Calculated properties

silver cadmium aluminum sulfide (AgCd$_2$AlS$_4$) (Pmn2$_1$), temperature: 600, bands: hse06, carriers: holes, doping: 19
functional: derived from AMSET without the carriers' screening of phonons (r²SCAN's bands fitted to HSE06's, with spin-orbit coupling), and from the phonons' Boltzmann equation (r²SCAN+rVV10)
p-type zT_max at 600 K with κ$_{lat}$ extrapolated from 300 K: 0.226